Computed values

1. MnNbP (Pnma, orthorhombic): DFT-PBE cell volume (12 atoms) 157.7 Å³
2. OTe4Zn5 (I-4, tetragonal): DFT-PBEsol unit cell volume (Z = 2) 473.7 Å³, volume per atom 23.68 Å³
3. L12 CuPt3 (Pm-3m, cubic): DFT-PBEsol unit cell volume 56.71 Å³, number of formula units Z 1
4. BiGe2S2SbTe3 (Cm, monoclinic): rev-vdW-DF2 cell volume (36 atoms) 1011 Å³
5. Al2BiPd8 (Cm, monoclinic): DFT-r2SCAN unit cell volume 351.1 Å³, number of atoms in the cell 22
6. Mg6SeTe5 (P31m, trigonal): MACE-MPA-0 (machine-learned potential) conventional cell volume (12 atoms) 397.4 Å³
7. Ag3AuInSn (P3m1, trigonal): DFT-PBEsol unit cell volume 113.4 Å³, number of formula units Z 1
8. O6SnTi2 (P4_2/mnm, tetragonal): r²SCAN+U+rVV10 volume of the conventional unit cell (18 atoms) 196.6 Å³, volume per atom 10.92 Å³
9. Na6O9S2 (Fm-3m, cubic): DFT-r2SCAN unit-cell volume (Z = 4) 892.8 Å³
10. ytterbium hexaboride (Pm-3m, cubic): DFT-PBEsol conventional cell volume 68.94 Å³, number of formula units Z 1
11. ordered Ga0.5Al0.5N (P3m1, trigonal): DFT-r2SCAN cell volume V (12 atoms) 130.8 Å³, volume per atom 10.90 Å³
12. SrPdH6 (R-3m): revTPSS volume of the unit cell (hexagonal axes, Z = 3) 243.4 Å³
13. C2GaNb (P-3m1, trigonal): PET-OMAD-S (machine-learned potential) volume of the unit cell (8 atoms) 101.8 Å³
14. Ta2MoCo (P4/mmm): DFT-HSE06 unit cell volume (Z = 1) 61.31 Å³, volume per atom 15.33 Å³
15. GeNiPtSi (Pmn2_1, orthorhombic): SevenNet-l3i5 (machine-learned potential) cell volume V (Z = 2) 116.0 Å³
16. MgRu2Ta (Fm-3m, cubic): DFT (LDA) unit cell volume (Z = 4) 231.4 Å³, volume per atom 14.46 Å³